Computed values

According to r²SCAN, trigonal RhRuV (space group P3m1, No. 156) has an unscreened intraband plasma energy of 3.49 eV, a minimum Drude plasma frequency over polarization directions of 3.03 eV, a lowest plasmon energy of 10.30 eV, a solar-weighted absorptance of an optically thick sample of 32 %, a daylight transmission at 10 nm thickness of 6 % and a hyperbolic bandwidth of 0.00 eV.
At the r2SCAN with HSE06 band edges level, interstitial P (P_{i}) in cubic ordered In0.75Ga0.25P (space group P-43m, No. 215) shows a zero-phonon line for hole capture in charge state 0 of 1.02 eV, a reorganisation energy λ for hole capture by a centre of charge 0 of 0.85 eV, an average phonon energy ⟨ħω⟩ for hole trapping at a defect of charge 0 of 15 meV, a lower-bound estimate of the Huang–Rhys parameter S for hole trapping in charge state 0 of 55.0 and a classical barrier for nonradiative hole capture in charge state 0 of 0.01 eV.
At the GGA-PBEsol level, the hexagonal Al6FeSi2(10-10) surface (space group P-62m, No. 189) (slab thickness = 11.5 Å) shows an average DOS within approximately ±0.2 eV of the Fermi level of 0.290 states/eV per atom.
According to r²SCAN, monoclinic RuAgSbO6 (space group C2/c, No. 15) has a Fermi-level DOS including spin-orbit effects of 0.02 per eV per atom.
At the r2SCAN with HSE06 band edges level, N on O's site in V2WO8 (space group Cm) (site 2a at 0.9 0 0.11, in the growth that favours it most) shows a defect formation energy at the valence band maximum (q = 0) of 4.09 eV and a defect formation energy at the valence band maximum (q = -1) of 5.83 eV.
At the r2SCAN+rVV10 level, P63mc BeO(11-20) on Pn-3m Ag2O(110) shows a separation work of 0.872 J/m², a minimum atom–atom distance between film and substrate of 1.64 Å and an interface dipole potential of 0.621 eV.
At the r²SCAN level, cubic Mg23La6P (space group Fm-3m, No. 225) shows a pressure dependence ∂ν_i/∂P of the highest-frequency vibration of 9.9 cm-1/GPa, a Grüneisen parameter of the highest-frequency mode of 1.36, a minimum mode Grüneisen parameter γ_min (ω ≥ 50 cm-1) of 0.6 and a bulk modulus (K) of 41 GPa.
According to GAM, In3Al2N4As (space group Imm2) (+1.6% biaxial strain in the (001) plane, other dimensions held) has an average DOS within approximately ±0.2 eV of the Fermi level of 0.090 states/eV per atom, an E(ε) − E(0) of 5.527 meV/atom and an average in-plane stress (σ_xx + σ_yy)/2 (tensile > 0) of 3.520 GPa.
According to r²SCAN, tetragonal Al4Au3Sr2Sb (space group P-4m2, No. 115) has an unscreened intraband plasma energy of 4.26 eV, a minimum Drude plasma frequency over polarization directions of 2.50 eV, a lowest plasmon energy of 12.62 eV, a negative of the ratio of the real to the imaginary part of the permittivity at 633 nm of 0.18, a solar-weighted absorptance of an optically thick sample of 37 % and a daylight transmission at 10 nm thickness of 28 %.
At the r2SCAN+rVV10 level, tetragonal PdK2F5 (space group P4/mmm, No. 123) shows an atomic volume of 17.1 Å^3/atom.
At the r2SCAN+rVV10 shifted to the HSE06 gap level, orthorhombic CuGdPbSe3 (space group Cmcm, No. 63) shows a refractive index for 589 nm light polarised parallel to the a-axis of 3.77, a b-axis refractive index at 589 nm of 3.45 and a n (E ∥ c, λ = 589 nm) of 3.42.
At the r²SCAN level, monoclinic CoTaScSi2 (space group C2/m, No. 12) (ε_biax = +2% in the (010) plane, all other strains zero) shows an average DOS within approximately ±0.2 eV of the Fermi level of 0.629 states/eV per atom, an E(ε) − E(0) of 14.36 meV/atom and an average in-plane stress (σ_xx + σ_yy)/2 (tensile > 0) of 7.534 GPa.
According to r2SCAN+rVV10, monoclinic UCe2Rb2S6 (space group C2/m, No. 12) has an average electron effective mass of 14.00 m_0.
At the r²SCAN level, Ba2Au5Zn5 (space group Pmmm) shows a σ_abs/V for a small spherical nanoparticle in water at λ = 400–700 nm of 25 μm²/μm³ and a σ_abs/V for a small spherical nanoparticle in water at λ = 700–1350 nm of 3.6 μm²/μm³.
According to HSE, an Al-for-Zr substitution (AlZr) in orthorhombic SnZrS3 (space group Pnma, No. 62) (remark: further charges may be stable) has a transition level (-/+) above E_v of 0.08 eV and a transition level (-/+) below E_c of 1.45 eV.
According to MACE-MPA-0 (machine-learned potential), monoclinic Pd4CoFe3 (space group C2/m, No. 12) (remark: without LO-TO splitting) has a highest optical phonon frequency at Γ of 207 cm-1.